Ti2Mn2FeAl intermetallic (space group Cmcm, #63), double counting: fixed, bands: pbesol, kelvin: 600 by PBEsol+DMFT at 600 K with a fixed double counting => magnetic-ion share of the DMFT DOS at the gap edge where that share is smaller (0 if gapless or if a wide band sets the gap) 0.00 %